Calculated properties

[OFR2] Fe7Ga (#139), (110) plane strained biaxially by +3%, remaining dimensions unchanged: net magnetic moment μ = 2.16 μB per atom
[r2SCAN] HfO2 (#12): net magnetic moment μ = 0.00 μB per atom
[PBEsol] Ag2Cr2SnS6 (#5): net magnetic moment μ = 0.55 μB per atom
[HSE12] Mo2FePt9 (#123), using the Cr2FePt9 cell parameters: net magnetic moment μ = 0.77 μB per atom